Task: estimate the r2SCAN+rVV10 shifted to the HSE06 gap result for Tl4BiF7 (C2/m).
Answer: refractive index at 589 nm (along b) 1.95, refractive index at 589 nm (perpendicular to the ab plane) 2.00 and refractive index at 589 nm (along a) 2.11